r²SCAN with HSE06 band edges run on CaLaGa3S7 (P2_1), silicon-on-gallium substitution, position 2a, x/a = 0.45, y/b = 0.5, z/c = 0.9 finished: trap level Et − Ev (+1/-1) = 2.57 eV, trap depth Ec − Et (+1/-1) = 0.76 eV